DFT results

[DFT (r2SCAN)] PuAlSiH (space group No. 187): sunlight absorbed by an opaque piece = 52 %, daylight through a 10 nm film = 25 %, mean interband ε2 from 800 to 2500 nm = 24
[DFT (r2SCAN)] half-Heusler LiInGe (space group No. 216): sunlight absorbed by an opaque piece = 52 %, daylight through a 10 nm film = 24 %, mean interband ε2 from 800 to 2500 nm = 9.4